Calculated properties

| Compound | Space group | Case | Theory | Remark | Result |
|---|---|---|---|---|---|
| LiAlSi2O6 | C2/c | Al-on-Li antisite | r2SCAN with HSE06 band edges | - | ε(1+/2+) − Ev 5.36 eV; Ec − ε(1+/2+) 2.18 eV; ε(0/1+) − Ev 5.63 eV; Ec − ε(0/1+) 1.91 eV; ε(2−/0) − Ev 6.39 eV; Ec − ε(2−/0) 1.15 eV |
| Cs3Bi7Se12 | Cm | - | r2SCAN meta-GGA | - | magnetization M 0.00 Bohr magnetons per atom |
| Pt7Ni | Fm-3m | (001)-layered antiferromagnetic order | BEEF-vdW | - | magnetization M 0.00 Bohr magnetons per atom |
| Ni2In/InAlAs2 (001) metal-semiconductor junction | - | - | r2SCAN with HSE06 band edges | this method failed its lab check | ΦBn 0.74 eV; ΦBp 0.62 eV |
| Ca2Ir3CuSi4 | P-4m2 | 193Ir Mössbauer spectrum | r2SCAN meta-GGA | - | average isomer shift relative to Ir metal 1.27 mm/s |
| Na3Ni3IO8 | R-3m | - | r2SCAN+U | - | electron effective mass mn* (density of states) 0.41 m_0; NC (300 K) 6.5e+18 per cm³; ΔE to next CB (same spin) 2.07 eV; opposite-spin CB edge relative to the overall CB minimum 0.10 eV; effective mass (holes) 5.8 m_0; valence-band density-of-states effective mass 13 m_0 |
| La2OTe2 | Ibam | - | r2SCAN+SOC | The undoped crystal's own electrons and holes change the coefficient by 10 μV/K or more up to 10¹⁸ per cm³ at 600 K and up to 10¹⁹ at 900 K, and the second set's often at heavier doping and lower temperature too. Those values, of which some even have their sign reversed, hang on the gap, and on giving electrons and holes the same relaxation time. r2SCAN usually makes a gap too narrow. HSE06 gives these bands a gap of 0.59 eV | undoped electrical conductivity over relaxation time along the c axis at room temperature 0.0010 ×10¹⁸ per Ω m s; undoped electrical conductivity over relaxation time along the c axis at 600 K 0.11 ×10¹⁸ per Ω m s; undoped electrical conductivity over relaxation time along the c axis at 900 K 0.66 ×10¹⁸ per Ω m s |
| CsInTe2 | I4/mcm | temperature: 300 | HSE06 hybrid DFT | - | HSE06 BTE lattice thermal conductivity κL in the best-conducting direction at room temperature 1.75 W m⁻¹ K⁻¹; average isotopically pure lattice thermal conductivity at room temperature (BTE, HSE06) 0.88 W m⁻¹ K⁻¹; relative contribution of four-phonon processes to the scattering of heat-carrying modes at room temperature, from the Boltzmann transport equation with HSE06 19.8 %; HSE06 BTE mean free path Λ50 at 50% thermal conductivity accumulation at room temperature 7.4 nm; HSE06 lattice thermal conductivity in the a direction at room temperature from the phonon BTE 0.43 W m⁻¹ K⁻¹; κ_lat along the b axis at room temperature from the phonon Boltzmann equation in HSE06 0.43 W m⁻¹ K⁻¹ |
| SrCoRhO6 | P1 | - | r2SCAN+U and HSE06 | signs depend on the cell's orientation | piezoelectric strain constant d31 2.3 pC/N; piezoelectric strain constant d32 -2.4 pC/N; piezoelectric strain constant d33 0.7 pC/N; piezoelectric strain constant d34 -0.3 pC/N; piezoelectric strain constant d35 -2.1 pC/N; piezoelectric strain constant d36 -1.8 pC/N |
| CaMg30CrO32 | P4/mmm | - | r2SCAN+U | - | me* in the ab plane 20 m_0 |
| BaPd3S4 | Pm-3n | - | r2SCAN meta-GGA | - | elastic modulus c11 139 GPa; elastic modulus c12 67.8 GPa; elastic modulus c44 50.7 GPa |
| C8H2Br4S2 | C2/c | - | r2SCAN+rVV10 | - | Vzz at the H nucleus 2.95 ×10²¹ V/m²; EFG asymmetry parameter η at the H site 0.07; absolute value of the nuclear quadrupole coupling constant of hydrogen 0.204 MHz; highest NQR transition frequency for H 0.156 MHz; Vzz at the S nucleus 17.9 ×10²¹ V/m²; EFG asymmetry parameter η at the S site 0.67 |
| CaAu(BF4)F6 | P3 | - | r2SCAN+rVV10 | - | interlayer sliding barrier 0.71 meV/Å^2; sliding barrier ΔE_slide (larger value if there are two inequivalent gaps) 0.71 meV/Å^2 |
| Th2TiN4 | Cmce | - | HSE06 hybrid DFT | - | computed band gap 1.19 eV |
| NdZnPO | R-3m | electrons | r2SCAN+SOC | - | (S²σ/τ)_max at room temperature 17 ×10¹⁰ W/(m K² s); (S²σ/τ)_max at T = 600 K 47 ×10¹⁰ W/(m K² s); (S²σ/τ)_max at T = 900 K 68 ×10¹⁰ W/(m K² s) |
| Ca6Zn5Ge | Cmmm | - | r2SCAN meta-GGA | - | average net Bader charge per Ca atom 1.30 e; average net Bader charge per Zn atom -1.19 e; average net Bader charge per Ge atom -1.87 e |